## Zn₂GaAl in C2/m, at 8 GPa
DFT (r2SCAN) results
longest distance from Al to its first shell of neighbours: 2.735 Å
change in volume: -7.688 %